Simulation summary

Compound & Space group & System & Theory & Remark & Result \\
\hline
BaSi2-type SrGe$_{2}$ & - & - & r2SCAN shifted to the HSE06 gap & - & calculated absorption edge offset above E$_{g}$ 0.33 eV; lowest photon energy with direct absorption coefficient α$_{dir}$ ≥ 10 μm⁻¹ 1.52 eV; optical absorption coefficient for vertical transitions at a wavelength of 589 nm 34 per μm; maximum theoretical PV efficiency for a 0.5-micrometer-thick absorber (direct absorption only) 20.5 % \\
Ge$_{4}$C & R3m & +3% (0001) biaxial strain, out-of-plane dimension fixed & GFN1-xTB (tight binding) & - & electronic density of states near the Fermi level (within about 0.2 eV) 0.143 states/eV per atom; strain energy E$_{s}$ 19.95 meV per atom; average in-plane stress (tensile positive) 5.489 GPa \\
KMnSnCl$_{5}$ & C2/c & - & r2SCAN+U+rVV10 & - & energy above the hull (EAH) 83 meV per atom; density 2.69 g/cm3; ΔE$_{f}$ with SOC -1.541 eV/atom \\
Rb3Ac2UTe6 & C2/m, No. 12 & - & r2SCAN+rVV10 & - & local magnetic moment on U 2.85 Bohr magnetons \\
Sn2MnTe4 & C2/m & spins 120° spiral & GGA-PBEsol & - & total magnetic moment per atom 0.0 μ_B/atom \\
(111) Y$_{2}$ThSiON$_{4}$ surface & Fmm2 & - & r²SCAN & - & E$_{surf}$ 1.4 J m-2 \\
AgCrMo$_{2}$O$_{8}$ & P$\bar{3}$m1 & - & r2SCAN+U & has imaginary modes; without LO-TO splitting & ω$_{max}$(Γ) 974 cm-1 \\
zircon-type ScAsO4 & I41/amd & - & HSE & - & calculated minimum direct band gap 6.04 eV; calculated E$_{g}$ (with SOC) 6.04 eV \\
LaRh$_{2}$PdGa$_{4}$ & R$\bar{3}$m & - & r²SCAN & - & 5d-projected electron count per La site in the occupied bands 2.1; DOS-weighted average of E − E$_{F}$ over occupied La 5d states -2.04 eV; 4f-projected electron count per La site in the occupied bands 0.1; DOS-weighted average of E − E$_{F}$ over occupied La 4f states -1.36 eV; 4d-projected electron count per Rh site in the occupied bands 8.4; DOS-weighted average of E − E$_{F}$ over occupied Rh 4d states -2.66 eV \\
Cu2MnSiS4 & Pmn21 & - & r²SCAN & - & F$_{vib}$ including zero-point energy at 50 K 43 meV per atom; F$_{vib}$ including zero-point energy at 100 K 40 meV per atom; F$_{vib}$ including zero-point energy at 200 K 25 meV per atom; F$_{vib}$ including zero-point energy at 298 K 0.0 meV per atom; F$_{vib}$ including zero-point energy at 600 K -117 meV per atom; F$_{vib}$ including zero-point energy at 1000 K -331 meV per atom \\
Ba$_{3}$Zn$_{11}$ & Immm & - & r²SCAN & - & Drude plasma energy ħΩ_p 3.47 eV; Fermi velocity v$_{F}$ (rms) 4.54 ×10⁵ m/s; ρλ 20.3 ×10⁻¹⁶ Ω m²; smallest intraband plasma frequency 2.51 eV; ħω_p (max) 4.39 eV; resistivity × MFP along the best axis 13.5 ×10⁻¹⁶ Ω m² \\
C$_{9}$H$_{8}$INO$_{2}$S & P$\bar{1}$ & - & r2SCAN+rVV10 & - & energy above the hull (EAH) 296 meV per atom; atomization energy per atom 4.82 eV/atom; density 2.06 g/cm3; ΔE$_{f}$ with SOC -0.130 eV/atom \\
VSn2I6 & C2/m & - & HSE & - & total magnetic moment per atom 0.3 μ_B/atom \\
Ba2Eu2Cu2Ti2O11 & P4/mmm & - & r²SCAN & - & first-neighbor distance r(Ti–O) 1.87 Å; first-neighbor distance r(Cu–O) 1.96 Å; first-neighbor distance r(Eu–O) 2.44 Å; first-neighbor distance r(Ba–O) 2.77 Å \\
TaO$_{2}$(110) (P4$_{2}$/mnm)/BiSe$_{2}$(10$\bar{1}$) (C2/m) interface & - & - & r2SCAN+rVV10 & - & minimum interfacial distance 2.24 Å \\
(100) La$_{6}$SiP$_{4}$ surface & Cmcm & top layer La$_{6}$SiP$_{4}$, then La$_{6}$SiP$_{4}$ & r2SCAN+rVV10 & - & outward relaxation of surface Si atoms relative to the slab center -0.57 Å; outward relaxation of surface P atoms relative to the slab center -0.08 Å \\
α-PbO2-type TiO$_{2}$ & - & aluminum atom occupying a titanium lattice site & DD-RSH-CAM & - & (0/1+) charge transition level above the VBM 0.85 eV; (1-/0) charge transition level above the VBM 1.46 eV; (1-/0) charge transition level below the CBM 3.42 eV \\
ScCoC$_{2}$ & Amm2 & - & r²SCAN & - & stiffness matrix element C$_{11}$ 225 GPa; stiffness matrix element C$_{12}$ 69.5 GPa; stiffness matrix element C$_{13}$ 101 GPa; stiffness matrix element C$_{22}$ 490 GPa; stiffness matrix element C$_{23}$ 231 GPa; stiffness matrix element C$_{33}$ 393 GPa \\
Cs3FeBr5 & I4/mcm & - & r2SCAN+U+rVV10 & - & asymptotic Curie temperature -0.12 K \\
(0001) Y$_{3}$Mg$_{3}$Ir$_{2}$Ag surface & P$\bar{6}$2m & top layer Mg$_{3}$Ir$_{2}$, then Y$_{3}$Ag and, on the other side, top layer Y$_{3}$Ag, then Mg$_{3}$Ir$_{2}$ & r²SCAN & - & mean surface excess energy per unit area 1.16 J m-2; average tensile surface stress (τ$_{11}$ + τ$_{22}$)/2 0.7 N/m \\
Pd$_{3}$Cu$_{2}$Ag & P4/mmm & - & r²SCAN & - & 4d-projected electron count per Pd site in the occupied bands 9.5; DOS-weighted average of E − E$_{F}$ over occupied Pd 4d states -2.35 eV; 3d-projected electron count per Cu site in the occupied bands 9.8; DOS-weighted average of E − E$_{F}$ over occupied Cu 3d states -2.08 eV; 4d-projected electron count per Ag site in the occupied bands 9.8; DOS-weighted average of E − E$_{F}$ over occupied Ag 4d states -4.33 eV \\
CuAl$_{2}$(101) (I4/mcm)/Bi$_{2}$MgO$_{6}$(100) (P4$_{2}$/mnm) interface & - & - & r2SCAN+rVV10 & - & minimum interfacial distance 1.73 Å; interfacial dipole energy -0.178 eV \\
NaV2O5 & Pmn21 & - & r2SCAN+U & - & mean atoms-in-molecules (AIM) basin volume for Na 8.4 Å^3; mean atoms-in-molecules (AIM) basin volume for V 7.3 Å^3; mean atoms-in-molecules (AIM) basin volume for O 14.9 Å^3 \\
a-Ta$_{2}$O$_{5}$-ZrO$_{2}$ (40.8 mol% Ta$_{2}$O$_{5}$, balance ZrO$_{2}$) & - & - & r2SCAN+rVV10 & a learned potential made the glass; this method failed its lab check; its conductivities tend to be low & κ$_{AF}$ at 300 K 0.819 W/(m K); heat diffusivity at 300 K 0.347 mm²/s \\